Cu$_2$K$_2$GeS$_4$ [P2/c] | r2SCAN+SOC | undoped carriers of each sign (900 K): 1.2e+16 per cm³
CaRh [Pm-3m], (110) surface | r2SCAN meta-GGA | surface energy: 1.10 J/m2
CuNaPO$_4$ [P2$_1$2$_1$2$_1$] | r2SCAN meta-GGA | elastic constant (C44): 36.1 GPa | elastic constant (C55): 41.1 GPa | elastic constant (C66): 40.3 GPa
NbRuMo2 [F-43m] | PET-OMAD-S (machine-learned potential) | volume: 15.3 Å³/atom